{"formula": "Tl2AlPu3O12", "sg": "C2/m, monoclinic", "xc": "r2SCAN+U", "volume of the conventional unit cell [Å³]": 550.1, "number of atoms in the cell": 36}
{"formula": "CrTiTe5", "sg": "P21/m, monoclinic", "xc": "r2SCAN+rVV10", "volume of the conventional unit cell [Å³]": 377.7, "number of formula units Z": 2}